DFT results

compound; symmetry; method; remark; net moment per formula unit [μB]
tetragonal Al2Mn; P4/mmm; r2SCAN+SOC; other calculations of this phase find no net moment; 1.88